{"compound": "Cu2CdGeSe2S2", "space_group": "Fmm2", "system": "S vacancy, in the growth that favours it most", "method": "r²SCAN with HSE06 band edges", "remark": "further charges may be stable", "defect formation energy at the valence band maximum (q = 0) [eV]": 1.47}